Laboratory data

[experimental] Pd80Si20 (amorphous): Sommerfeld coefficient = 1.55 ×10⁻⁴ k_B/K per atom
[experimental] Al62.5Cu24.5Fe13 (icosahedral quasicrystal, Mackay-type): Sommerfeld coefficient = 0.38 ×10⁻⁴ k_B/K per atom
[experimental] Al63Cu25Fe12 (icosahedral quasicrystal, Mackay-type): Sommerfeld coefficient = 0.31 ×10⁻⁴ k_B/K per atom
[experimental] Hf23Nb21Re16Ti20Zr20 (Im-3m): Sommerfeld coefficient = 7 ×10⁻⁴ k_B/K per atom
[experimental] Al64Cu20Ru15Si1 (icosahedral quasicrystal, Mackay-type): Sommerfeld coefficient = 0.25 ×10⁻⁴ k_B/K per atom
[experimental] Zn62Mg30Y8 (icosahedral quasicrystal): Sommerfeld coefficient = 0.957 ×10⁻⁴ k_B/K per atom
[experimental] Zr75Rh25 (metastable crystalline form): Sommerfeld coefficient = 5 ×10⁻⁴ k_B/K per atom
[experimental] Hf26Nb25Ta25Zr24 (Im-3m): Sommerfeld coefficient = 7.9 ×10⁻⁴ k_B/K per atom
[experimental] Fe60Co30Zr10 (amorphous): Sommerfeld coefficient = 7 ×10⁻⁴ k_B/K per atom
[experimental] Zn56.8Mg34.6Y8.6 (icosahedral quasicrystal (Bergman-type)): Sommerfeld coefficient = 0.749 ×10⁻⁴ k_B/K per atom
[experimental] Fe90Zr10 (amorphous, linear term, includes reentrant spin-glass contribution): Sommerfeld coefficient = 28 ×10⁻⁴ k_B/K per atom
[experimental] Zn56.8Mg34.6Y8.6 (icosahedral quasicrystal): Sommerfeld coefficient = 0.749 ×10⁻⁴ k_B/K per atom
[experimental] Al64.5Cu20Ru15Si0.5 (icosahedral quasicrystal, Mackay-type): Sommerfeld coefficient = 0.32 ×10⁻⁴ k_B/K per atom